DFT-r2SCAN gives La10MgO30Ti7 (space group P3, no. 143) a m_e* in the ab plane of 2.4 m0.
DFT-r2SCAN predicts that Mg8O16V5 (space group P1, no. 1) has a density ρ of 4.00 g/cm^3, an energy relative to competing phases of 43 meV/atom and an energy of cohesion of 5.65 eV/atom.
DFT-r2SCAN predicts that PdRu3Zr4 (space group Pmmm, no. 47) has a calculated VBM–CBM gap of 0.00 eV.
r2SCAN+rVV10 predicts that a P42/mnm RuO2(100)/Pnma NiGe(101) junction, coincidence cell 3 has a work of separation (WoS) of 2.15 J/m², a minimum interfacial distance of 1.76 Å and a contact potential difference V_CPD of 1.05 eV.
DFT-HSE06 gives BaN2Rh2Sr (space group P-4m2, no. 115) a calculated VBM–CBM gap of 0.00 eV.
r2SCAN + SOC gives holes in anhydrite (CaSO4) (space group Cmcm) a peak τ-scaled power factor σS²/τ at room temperature of 16 ×10¹⁰ W/(m K² s), a peak τ-scaled power factor σS²/τ at 600 K of 31 ×10¹⁰ W/(m K² s) and a peak τ-scaled power factor σS²/τ at 900 K of 37 ×10¹⁰ W/(m K² s).
r2SCAN shifted to the HSE06 gap gives Ag2C2MgO6 (space group C2/m, no. 12) a direct-transition absorption onset at α = 1 × 10⁴ cm⁻¹ of 4.00 eV, a calculated excess of the optical onset over the energy gap of 0.97 eV, a direct-transition absorption onset at α = 10 × 10⁴ cm⁻¹ of 6.22 eV, an α_direct at λ = 589 nm of 0.00 per μm and a photovoltaic efficiency limit of a 0.5 μm film from direct optical transitions of 0.3 %.
r2SCAN with HSE06 band edges gives Sb_{Bi} in monoclinic Ba2BiO6Sb (remark: further charges may be stable) a zero-phonon energy for electron capture at a centre of charge +1 of 1.60 eV, a Franck–Condon relaxation energy on electron trapping by the +1 charge state of 0.74 eV, an average phonon energy for electron capture in charge state +1 of 57 meV, a lower bound to the Huang-Rhys S factor for electron capture at a centre in charge state +1 of 13.0, a classical barrier height E_b for radiationless electron capture at defect charge +1 of 0.25 eV and a PL peak position for radiative electron capture by the +1 charge state of 0.86 eV.
r2SCAN+rVV10 with HSE06 band edges predicts that V_{Al} in AlSbTeZn (space group R3m, no. 160) (remark: further charges may be stable) has a ZPL energy for hole capture by the -3 charge state of 1.30 eV, a lattice relaxation energy for hole capture by the -3 charge state of 0.17 eV, an average phonon energy ⟨ħω⟩ for hole trapping at a defect of charge -3 of 22 meV, a lower bound to the Huang-Rhys S factor for hole capture at a centre in charge state -3 of 7.7, a classical activation energy for non-radiative capture of a hole by the defect with charge -3 of 1.87 eV and a PL peak position for radiative hole capture by the -3 charge state of 1.13 eV.
a dielectric-dependent hybrid + SOC gives the β-Ga1.25Al0.75O3–β-AlGaO3 heterointerface, strained to β-Ga1.25Al0.75O3 (001) a conduction band step from the first layer to the second layer of 0.277 eV, a calculated energy gap of the first layer of 5.937 eV and a calculated energy gap of the second layer of 6.276 eV.
r2SCAN+rVV10 with HSE06 band edges gives interstitial H in V2O3(SeO3)2 (space group P21/c) (remark: further charges may be stable) a ZPL energy for hole capture by the 0 charge state of 2.40 eV, a lattice relaxation energy for hole capture by the 0 charge state of 0.65 eV, an average phonon energy ⟨ħω⟩ for hole trapping at a defect of charge 0 of 82 meV, a lower bound to the Huang-Rhys S factor for hole capture at a centre in charge state 0 of 7.9, a classical activation energy for non-radiative capture of a hole by the defect with charge 0 of 1.18 eV and a PL peak position for radiative hole capture by the 0 charge state of 1.75 eV.
r2SCAN+U predicts that Mn3MoO6 (space group R-3, no. 148) has a shear modulus of elasticity of 50 GPa and a Young's modulus of elasticity of 134 GPa.
r2SCAN+rVV10 gives KLi2Sb (space group Fm-3m, no. 225) a cell volume per atom of 23.0 Å³ per atom.
DFT-r2SCAN predicts that AgGe2Rh5Y2 (space group P4/mbm, no. 127) has a volume-specific absorption cross-section σ_abs/V of a small sphere in H₂O (400–700 nm) of 17 μm²/μm³ and a volume-specific absorption cross-section σ_abs/V of a small sphere in H₂O (700–1350 nm) of 4.4 μm²/μm³.
DFT-r2SCAN predicts that a dilute solid solution of copper in NiSbZn (space group F-43m, no. 216) (remark: it replaces Ni; with a chemical potential of -0.53 eV for the replaced atom) has a solution energy E_sol (elemental solute reference) of -0.01 eV.
r2SCAN+U predicts that Mg6FeVO8 (space group Cmmm) has a hole effective mass along b of 2.7 m0 and a hole effective mass along [100] of 2.7 m0.
DFT-r2SCAN gives Cs6Au5I (space group C2/m) a formation enthalpy of -0.54 eV/atom.
DFT-HSE06 gives W on Hf's site next to a vacancy of Zr in HfZrO4 (space group Pc) (an ordered alloy) (remark: a level of W_Hf–v_Zr may be missing) a trap level E_t − E_v (2-/0) of 1.63 eV, a trap depth E_c − E_t (2-/0) of 3.95 eV, a trap level E_t − E_v (3-/2-) of 3.70 eV, a trap depth E_c − E_t (3-/2-) of 1.88 eV, a trap level E_t − E_v (4-/3-) of 4.39 eV and a trap depth E_c − E_t (4-/3-) of 1.20 eV.
r2SCAN+rVV10 predicts that C14H14Br2N6O (space group P-1, no. 2) has a nitrogen 2p occupation number per atom of 3.4, a band center ε_2p − E_VBM of occupied N states of -4.55 eV, a bromine 4p occupation number per atom of 5.0 and a band center ε_4p − E_VBM of occupied Br states of -2.36 eV.
optB88-vdW predicts that orthorhombic C3Fe7 (space group Pnma, no. 62) has a single-crystal elastic constant C33 of 412 GPa, a single-crystal elastic constant C44 of 107 GPa and a single-crystal elastic constant C66 of 55.1 GPa.
DFT-r2SCAN predicts that In24Sn5 (space group I4/m) has a calculated VBM–CBM gap of 0.00 eV.
r2SCAN+rVV10 predicts that CrO3 (chromic anhydride) (space group Ama2, no. 40) has a density ρ of 3.02 g/cm^3, an energy relative to competing phases of 43 meV/atom and an energy of cohesion of 4.73 eV/atom. As measured, it has a density of 2.8 g/cm³ and a cohesive energy of 1733.6 kJ/mol (standard enthalpy of atomisation at 298 K).
DFT-r2SCAN gives Ga5In2 (space group C2/m, no. 12) a resistivity–mean free path product along the worst axis of 13.6 ×10⁻¹⁶ Ω m².
HSE06 + SOC predicts that n-type conduction in TlAlF4 (thallium tetrafluoroaluminate) (space group I4/mcm, no. 140) has a peak τ-scaled power factor σS²/τ at room temperature of 13 ×10¹⁰ W/(m K² s), a peak τ-scaled power factor σS²/τ at 600 K of 39 ×10¹⁰ W/(m K² s) and a peak τ-scaled power factor σS²/τ at 900 K of 66 ×10¹⁰ W/(m K² s).
r2SCAN + SOC predicts that B2Ir5Sc2Si (space group P4/mbm, no. 127) (remark: The undoped crystal's own electrons and holes change the coefficient by 10 μV/K or more up to 10²¹ per cm³ at 300 K, up to 10²¹ at 600 K and up to 10²¹ at 900 K, and the second set's often at heavier doping and lower temperature too. Those values, of which some even have their sign reversed, hang on the overlap, and on giving electrons and holes the same relaxation time. r2SCAN can close a real gap. HSE06 gives these bands no gap) has an intrinsic electrical conductivity in the a direction divided by the relaxation time at room temperature of 62 ×10¹⁸ per Ω m s, an intrinsic electrical conductivity in the a direction divided by the relaxation time at 600 K of 61 ×10¹⁸ per Ω m s, an intrinsic electrical conductivity in the a direction divided by the relaxation time at 900 K of 60 ×10¹⁸ per Ω m s, an undoped electrical conductivity over relaxation time along the c axis at room temperature of 470 ×10¹⁸ per Ω m s, an undoped electrical conductivity over relaxation time along the c axis at 600 K of 450 ×10¹⁸ per Ω m s and an undoped electrical conductivity over relaxation time along the c axis at 900 K of 450 ×10¹⁸ per Ω m s.
DD-RSH-CAM predicts that V_{S} in CuInS4Si (space group I-4, no. 82) has a trap level E_t − E_v (0/2+) of 0.99 eV, a trap depth E_c − E_t (0/2+) of 2.40 eV, a trap level E_t − E_v (-/0) of 3.14 eV, a trap depth E_c − E_t (-/0) of 0.25 eV, a trap level E_t − E_v (2-/-) of 3.36 eV and a trap depth E_c − E_t (2-/-) of 0.03 eV.
DFT-r2SCAN predicts that CuLa5Zn4 (space group P4/mmm, no. 123) has a bandwidth of hyperbolic dispersion of 0.00 eV and a mean imaginary part of the interband dielectric function from 800 to 2500 nm of 30.
DFT-HSE06 gives chalcopyrite silver thioaluminate (space group I-42d, no. 122) a formation enthalpy of -0.91 eV/atom.
DFT-HSE06 predicts that CuGd4LiO8 (space group Cmmm, no. 65) has a calculated E_g (direct) of 2.33 eV.
DFT-r2SCAN predicts that Ca4OPSb (space group I4mm, no. 107) has a vibrational frequency with the highest IR intensity of 394 1/cm, an I_IR of the strongest band of 1253 km/mol, a total IR intensity of 4479 km/mol and a highest polar longitudinal optical phonon frequency of 436 1/cm.
r2SCAN+rVV10 predicts that La2Ge2Te (space group R-3m) has a cell volume per atom of 27.9 Å³ per atom.
r2SCAN+D4 gives empressite (AgTe) a formation enthalpy of -0.06 eV/atom.